{"formula": "a-As17Te83 (at.%)", "xc": "r²SCAN+rVV10", "remark": "a learned potential made the glass; its conductivities tend to be high", "Cahill-Pohl minimum thermal conductivity at 300 K [W/(m K)]": 0.22, "Cahill-Pohl minimum thermal conductivity at high temperature [W/(m K)]": 0.23, "longitudinal speed of sound [km/s]": 2.11, "transverse speed of sound [km/s]": 1.13}
{"formula": "amorphous Sn64Zn36 oxide", "xc": "r²SCAN+rVV10", "remark": "a learned potential made the glass", "Cahill-Pohl minimum thermal conductivity at 300 K [W/(m K)]": 0.96, "Cahill-Pohl minimum thermal conductivity at high temperature [W/(m K)]": 1.1, "longitudinal speed of sound [km/s]": 5.20, "transverse speed of sound [km/s]": 2.63}
{"formula": "a-C (2.3 g/cm3)", "xc": "r²SCAN+rVV10", "remark": "a learned potential made the glass", "Cahill-Pohl minimum thermal conductivity at 300 K [W/(m K)]": 1.8, "Cahill-Pohl minimum thermal conductivity at high temperature [W/(m K)]": 3.6, "longitudinal speed of sound [km/s]": 12.5, "transverse speed of sound [km/s]": 7.23}
{"formula": "a-B48C37H15 (2.484 g/cm3)", "xc": "r²SCAN+rVV10", "remark": "a learned potential made the glass; the glass is under strong stress", "Cahill-Pohl minimum thermal conductivity at 300 K [W/(m K)]": 2.0, "Cahill-Pohl minimum thermal conductivity at high temperature [W/(m K)]": 4.5, "longitudinal speed of sound [km/s]": 13.0, "transverse speed of sound [km/s]": 7.64}
{"formula": "a-C43H32Si15B10 (2.327 g/cm3)", "xc": "r²SCAN+rVV10", "remark": "a learned potential made the glass", "Cahill-Pohl minimum thermal conductivity at 300 K [W/(m K)]": 1.8, "Cahill-Pohl minimum thermal conductivity at high temperature [W/(m K)]": 3.1, "longitudinal speed of sound [km/s]": 10.1, "transverse speed of sound [km/s]": 5.78}
{"formula": "a-(SiO2)0.895(La2O3)0.105", "xc": "r²SCAN+rVV10", "remark": "a learned potential made the glass", "Cahill-Pohl minimum thermal conductivity at 300 K [W/(m K)]": 0.91, "Cahill-Pohl minimum thermal conductivity at high temperature [W/(m K)]": 1.0, "longitudinal speed of sound [km/s]": 4.97, "transverse speed of sound [km/s]": 2.91}
{"formula": "a-(BaO)0.45(TeO2)0.55", "xc": "r²SCAN+rVV10", "remark": "a learned potential made the glass", "Cahill-Pohl minimum thermal conductivity at 300 K [W/(m K)]": 0.44, "Cahill-Pohl minimum thermal conductivity at high temperature [W/(m K)]": 0.45, "longitudinal speed of sound [km/s]": 2.89, "transverse speed of sound [km/s]": 1.51}
{"formula": "a-(SiO2)0.857(Al2O3)0.143", "xc": "r²SCAN+rVV10", "remark": "a learned potential made the glass", "Cahill-Pohl minimum thermal conductivity at 300 K [W/(m K)]": 1.1, "Cahill-Pohl minimum thermal conductivity at high temperature [W/(m K)]": 1.2, "longitudinal speed of sound [km/s]": 5.92, "transverse speed of sound [km/s]": 3.56}
{"formula": "a-Si68H20N12 (2.412 g/cm3)", "xc": "r²SCAN+rVV10", "remark": "a learned potential made the glass", "Cahill-Pohl minimum thermal conductivity at 300 K [W/(m K)]": 1.2, "Cahill-Pohl minimum thermal conductivity at high temperature [W/(m K)]": 1.5, "longitudinal speed of sound [km/s]": 7.68, "transverse speed of sound [km/s]": 4.32}
{"formula": "amorphous In54Al25W12Zn9 oxide", "xc": "r²SCAN+rVV10", "remark": "a learned potential made the glass", "Cahill-Pohl minimum thermal conductivity at 300 K [W/(m K)]": 0.90, "Cahill-Pohl minimum thermal conductivity at high temperature [W/(m K)]": 1.0, "longitudinal speed of sound [km/s]": 4.85, "transverse speed of sound [km/s]": 2.47}
{"formula": "a-(La2O3)0.58(Al2O3)0.42", "xc": "r²SCAN+rVV10", "remark": "a learned potential made the glass", "Cahill-Pohl minimum thermal conductivity at 300 K [W/(m K)]": 0.82, "Cahill-Pohl minimum thermal conductivity at high temperature [W/(m K)]": 0.91, "longitudinal speed of sound [km/s]": 4.93, "transverse speed of sound [km/s]": 2.49}
{"formula": "a-(TiO2)0.743(PbO)0.209(Nb2O5)0.047", "xc": "r²SCAN+rVV10", "remark": "a learned potential made the glass", "Cahill-Pohl minimum thermal conductivity at 300 K [W/(m K)]": 0.91, "Cahill-Pohl minimum thermal conductivity at high temperature [W/(m K)]": 1.0, "longitudinal speed of sound [km/s]": 4.85, "transverse speed of sound [km/s]": 2.52}
{"formula": "amorphous Hf oxynitride with 39% N", "xc": "r²SCAN+rVV10", "remark": "a learned potential made the glass", "Cahill-Pohl minimum thermal conductivity at 300 K [W/(m K)]": 0.92, "Cahill-Pohl minimum thermal conductivity at high temperature [W/(m K)]": 1.0, "longitudinal speed of sound [km/s]": 4.84, "transverse speed of sound [km/s]": 2.56}
{"formula": "a-(HfO2)0.742(Ta2O5)0.138(Al2O3)0.119", "xc": "r²SCAN+rVV10", "remark": "a learned potential made the glass", "Cahill-Pohl minimum thermal conductivity at 300 K [W/(m K)]": 0.96, "Cahill-Pohl minimum thermal conductivity at high temperature [W/(m K)]": 1.1, "longitudinal speed of sound [km/s]": 4.89, "transverse speed of sound [km/s]": 2.66}
{"formula": "a-Hf0.5Lu0.39Si0.11O0.775N0.687", "xc": "r²SCAN+rVV10", "remark": "a learned potential made the glass", "Cahill-Pohl minimum thermal conductivity at 300 K [W/(m K)]": 0.86, "Cahill-Pohl minimum thermal conductivity at high temperature [W/(m K)]": 0.95, "longitudinal speed of sound [km/s]": 4.67, "transverse speed of sound [km/s]": 2.48}
{"formula": "a-(ZnO)0.8(WO3)0.2", "xc": "r²SCAN+rVV10", "remark": "a learned potential made the glass", "Cahill-Pohl minimum thermal conductivity at 300 K [W/(m K)]": 0.78, "Cahill-Pohl minimum thermal conductivity at high temperature [W/(m K)]": 0.84, "longitudinal speed of sound [km/s]": 4.21, "transverse speed of sound [km/s]": 2.07}
{"formula": "a-Hf0.51La0.37Zr0.12O0.797N0.679", "xc": "r²SCAN+rVV10", "remark": "a learned potential made the glass", "Cahill-Pohl minimum thermal conductivity at 300 K [W/(m K)]": 0.78, "Cahill-Pohl minimum thermal conductivity at high temperature [W/(m K)]": 0.85, "longitudinal speed of sound [km/s]": 4.60, "transverse speed of sound [km/s]": 2.35}
{"formula": "a-(B2O3)0.521(P2O5)0.188(CaO)0.291", "xc": "r²SCAN+rVV10", "remark": "a learned potential made the glass", "Cahill-Pohl minimum thermal conductivity at 300 K [W/(m K)]": 1.0, "Cahill-Pohl minimum thermal conductivity at high temperature [W/(m K)]": 1.2, "longitudinal speed of sound [km/s]": 5.32, "transverse speed of sound [km/s]": 2.93}
{"formula": "a-(In2O3)0.342(ZnO)0.295(SnO2)0.242(HfO2)0.121", "xc": "r²SCAN+rVV10", "remark": "a learned potential made the glass", "Cahill-Pohl minimum thermal conductivity at 300 K [W/(m K)]": 0.88, "Cahill-Pohl minimum thermal conductivity at high temperature [W/(m K)]": 0.97, "longitudinal speed of sound [km/s]": 4.73, "transverse speed of sound [km/s]": 2.43}
{"formula": "a-Si0.68Ca0.32O0.547N0.755", "xc": "r²SCAN+rVV10", "remark": "a learned potential made the glass", "Cahill-Pohl minimum thermal conductivity at 300 K [W/(m K)]": 1.3, "Cahill-Pohl minimum thermal conductivity at high temperature [W/(m K)]": 1.7, "longitudinal speed of sound [km/s]": 7.60, "transverse speed of sound [km/s]": 4.27}
{"formula": "a-(La2O3)0.361(ZrO2)0.544(TeO2)0.095", "xc": "r²SCAN+rVV10", "remark": "a learned potential made the glass", "Cahill-Pohl minimum thermal conductivity at 300 K [W/(m K)]": 0.78, "Cahill-Pohl minimum thermal conductivity at high temperature [W/(m K)]": 0.85, "longitudinal speed of sound [km/s]": 4.62, "transverse speed of sound [km/s]": 2.39}
{"formula": "a-Ge13As47Se40 (at.%)", "xc": "r²SCAN+rVV10", "remark": "a learned potential made the glass; its conductivities tend to be high", "Cahill-Pohl minimum thermal conductivity at 300 K [W/(m K)]": 0.30, "Cahill-Pohl minimum thermal conductivity at high temperature [W/(m K)]": 0.30, "longitudinal speed of sound [km/s]": 2.42, "transverse speed of sound [km/s]": 1.31}
{"formula": "amorphous Ge44Si22Se34", "xc": "r²SCAN+rVV10", "remark": "a learned potential made the glass; its conductivities tend to be high", "Cahill-Pohl minimum thermal conductivity at 300 K [W/(m K)]": 0.52, "Cahill-Pohl minimum thermal conductivity at high temperature [W/(m K)]": 0.54, "longitudinal speed of sound [km/s]": 3.83, "transverse speed of sound [km/s]": 2.20}
{"formula": "a-(ZrO2)0.773(Ta2O5)0.123(La2O3)0.104", "xc": "r²SCAN+rVV10", "remark": "a learned potential made the glass", "Cahill-Pohl minimum thermal conductivity at 300 K [W/(m K)]": 0.94, "Cahill-Pohl minimum thermal conductivity at high temperature [W/(m K)]": 1.1, "longitudinal speed of sound [km/s]": 5.20, "transverse speed of sound [km/s]": 2.70}
{"formula": "a-(TiO2)0.435(SiO2)0.388(Nb2O5)0.176", "xc": "r²SCAN+rVV10", "remark": "a learned potential made the glass", "Cahill-Pohl minimum thermal conductivity at 300 K [W/(m K)]": 0.99, "Cahill-Pohl minimum thermal conductivity at high temperature [W/(m K)]": 1.1, "longitudinal speed of sound [km/s]": 5.39, "transverse speed of sound [km/s]": 3.00}
{"formula": "a-B46H29C15N10 (2.484 g/cm3)", "xc": "r²SCAN+rVV10", "remark": "a learned potential made the glass; the glass is under strong stress", "Cahill-Pohl minimum thermal conductivity at 300 K [W/(m K)]": 2.0, "Cahill-Pohl minimum thermal conductivity at high temperature [W/(m K)]": 4.9, "longitudinal speed of sound [km/s]": 13.1, "transverse speed of sound [km/s]": 7.54}
{"formula": "amorphous Si94Ge6 oxide", "xc": "r²SCAN+rVV10", "remark": "a learned potential made the glass; the cells have voids", "Cahill-Pohl minimum thermal conductivity at 300 K [W/(m K)]": 1.0, "Cahill-Pohl minimum thermal conductivity at high temperature [W/(m K)]": 1.2, "longitudinal speed of sound [km/s]": 5.79, "transverse speed of sound [km/s]": 3.47}
{"formula": "a-(ZnO)0.659(Ga2O3)0.136(SiO2)0.205", "xc": "r²SCAN+rVV10", "remark": "a learned potential made the glass", "Cahill-Pohl minimum thermal conductivity at 300 K [W/(m K)]": 0.96, "Cahill-Pohl minimum thermal conductivity at high temperature [W/(m K)]": 1.1, "longitudinal speed of sound [km/s]": 5.16, "transverse speed of sound [km/s]": 2.60}
{"formula": "a-In10Si13As6S71 (at.%)", "xc": "r²SCAN+rVV10", "remark": "a learned potential made the glass; its conductivities tend to be high", "Cahill-Pohl minimum thermal conductivity at 300 K [W/(m K)]": 0.35, "Cahill-Pohl minimum thermal conductivity at high temperature [W/(m K)]": 0.35, "longitudinal speed of sound [km/s]": 2.72, "transverse speed of sound [km/s]": 1.47}
{"formula": "amorphous Ge27Ag18Te30Se25", "xc": "r²SCAN+rVV10", "remark": "a learned potential made the glass; its conductivities tend to be high", "Cahill-Pohl minimum thermal conductivity at 300 K [W/(m K)]": 0.33, "Cahill-Pohl minimum thermal conductivity at high temperature [W/(m K)]": 0.33, "longitudinal speed of sound [km/s]": 2.67, "transverse speed of sound [km/s]": 1.38}
{"formula": "a-Ge11Sb10Te79 (at.%)", "xc": "r²SCAN+rVV10", "remark": "a learned potential made the glass; its conductivities tend to be high", "Cahill-Pohl minimum thermal conductivity at 300 K [W/(m K)]": 0.23, "Cahill-Pohl minimum thermal conductivity at high temperature [W/(m K)]": 0.23, "longitudinal speed of sound [km/s]": 2.19, "transverse speed of sound [km/s]": 1.17}
{"formula": "a-(Ta2O5)0.504(SiO2)0.496", "xc": "r²SCAN+rVV10", "remark": "a learned potential made the glass", "Cahill-Pohl minimum thermal conductivity at 300 K [W/(m K)]": 0.76, "Cahill-Pohl minimum thermal conductivity at high temperature [W/(m K)]": 0.82, "longitudinal speed of sound [km/s]": 4.04, "transverse speed of sound [km/s]": 2.34}